Computed values

| Formula | Symmetry | Theory | Result |
|---|---|---|---|
| monoclinic InIrO4 | P2_1/c | r2SCAN meta-GGA | volume of the conventional unit cell 141.0 Å³; number of formula units Z 2 |
| monoclinic SrPu2H8 | C2/m | r2SCAN meta-GGA | unit cell volume (22 atoms) 240.7 Å³ |